Calculated properties

Compound	Symmetry	Theory	Volume of the unit cell [Å³]	Number of atoms in the cell
Sr3Ca3GeO8	C2/m	PET-OMat-S+D3(BJ) (machine-learned potential)	463.2	30
Cd3 Pb1 Te4	#25	PET-MAD-S 1.6 (machine-learned potential)	304.2	8